First-principles data

trigonal HfSc2Ba3O9 [P-3m1]; DFT-r2SCAN; log moment slope with log volume: 0.32; hydrostatic bulk modulus: 138 GPa
tetragonal Ga2Co3Mg [P4/mmm]; DFT-r2SCAN; states at the Fermi level per eV per atom of its element (Co 3d): 0.57; states at the Fermi level per eV per atom of its element (Ga 4s): 0.008; states at the Fermi level per eV per atom of its element (Ga 4p): 0.10
tetragonal Cd4TeSeS2 [I-42m], S-on-Te antisite (STe), Δμ at the growth limit of lowest defect ΔH_f; r²SCAN+rVV10 with HSE06 band edges; formation energy with Fermi level at valence band top (charge +2): 0.88 eV; formation energy with Fermi level at valence band top (charge 0): -0.10 eV
C24H32CuN4O6 [P-1]; r²SCAN+rVV10; mean spins with what they induce (Cu): 1 μB
orthorhombic NiLuC2 [Amm2]; DFT-r2SCAN; electrons per atom (filled shells, Lu 5d): 2.1; band centre from the Fermi level (filled shells, Lu 5d): -4.62 eV; electrons per atom (filled shells, Lu 4f): 14; band centre from the Fermi level (filled shells, Lu 4f): -5.17 eV; electrons per atom (filled shells, Ni 3d): 8.7; band centre from the Fermi level (filled shells, Ni 3d): -3.06 eV
rhombohedral GaFe6 [R-3m]; DFT-r2SCAN; nearest neighbours (Fe–Fe): 2.41 Å; nearest neighbours (Fe–Ga): 2.51 Å
Y2FeRh2Ir2B4 [Fmmm]; DFT-r2SCAN; field gradient Vzz (Y): 8.45 ×10²¹ V/m²; field gradient's asymmetry (Y): 0.96; field gradient Vzz (Fe): -3.95 ×10²¹ V/m²; field gradient Vzz (Rh): -4.95 ×10²¹ V/m²
trigonal IrScYO6 [P-31c], temperature: 300 K; DFT-r2SCAN; median free path (heat carriers): 50 nm; median speed (heat carriers): 2.8 km/s; median lifetime (heat carriers): 15 ps
monoclinic GaInPtCa [C2/m]; DFT-r2SCAN; elastic constant (C46): 3.4 GPa
LaOCl (001)/MgB7 (010) stack; r²SCAN+rVV10; work of separation: 0.403 J/m²; shortest distance across: 2.42 Å; interface dipole: -0.0411 eV
tetragonal Tl3CuSb2Te2 [P-4m2], same cell size and shape as CuIn3Sb2Te2; PET-OMAD-S (machine-learned potential); lowest optical phonon at the zone centre (negative if imaginary): 18.87 cm⁻¹
non-crystalline hafnium lanthanum oxide (La/(Hf+La) = 0.37); r²SCAN+rVV10 (remark: a learned potential made the glass); Cahill-Pohl minimum thermal conductivity at 300 K: 0.80 W/(m K); Cahill-Pohl minimum thermal conductivity at high temperature: 0.88 W/(m K); longitudinal speed of sound: 4.55 km/s; transverse speed of sound: 2.30 km/s
tetragonal GaAg3Mg4 [P4/mmm]; SevenNet-l3i5 (machine-learned potential); bulk modulus: 57 GPa
CrMn2Pd [Fm-3m]; r²SCAN+rVV10; magnetic moment: 3.11 μB per atom
rhombohedral TbHI2 [R3m]; DFT-HSE06 (remark: 4f levels left out); calculated least direct gap: 3.95 eV; calculated band gap with spin-orbit coupling: 3.48 eV; calculated least direct gap with spin-orbit coupling: 3.77 eV
monoclinic NiHgCsCl6 [C2]; r²SCAN+U+rVV10 shifted to the HSE06 gap; refractive index at long wavelengths: 2.48; electronic permittivity: 6.13; refractive index at 589 nm: 1.69; birefringence at long wavelengths: 1.220; birefringence at 589 nm: 0.432; onset of direct absorption at 1 per μm: 0.84 eV